{"formula": "cubic Cs2Ca2Be3F12", "sg": "P213", "xc": "r2SCAN", "total magnetic moment per formula unit [μB]": 0.00}
{"formula": "VTaCoSi2", "sg": "I-4m2", "xc": "r2SCAN", "remark": "another spin order may be lower", "total magnetic moment per formula unit [μB]": 4.13}